We ran DFT (r2SCAN) on NaCaAl4 in P63mc and found that its cell volume (Z = 2) is 250.6 Å³.

We ran DFT-PBEsol on orthorhombic AlZr3 in Pmm2 and found that its unit-cell volume is 82.79 Å³, its number of atoms in the cell is 4 and its volume per atom is 20.70 Å³.

When Cr7AgO12 in Im-3 is calculated with PBE+U, the unit cell volume (40 atoms) is 416.0 Å³.

When rhombohedral MgHg4S2Se3 in R3m is calculated with PET-OMat-S (machine-learned potential), the volume of the unit cell (hexagonal axes, 30 atoms) is 852.1 Å³.

We ran DFT (r2SCAN) on tetragonal TiRhPt2 in P4/mmm and found that its unit cell volume (4 atoms) is 58.48 Å³.

We ran mBEEF on cubic Ga4Bi3Sb in P-43m and found that its volume of the unit cell is 250.0 Å³ and its number of atoms in the cell is 8.

We ran DFT (r2SCAN) on LaPu2H8 in Immm and found that its conventional cell volume (Z = 2) is 239.4 Å³ and its volume per atom is 10.88 Å³.

When tetragonal TaCo2Ga in I4/mmm is calculated with hybrid DFT (HSE06), the unit cell volume (Z = 2) is 104.6 Å³.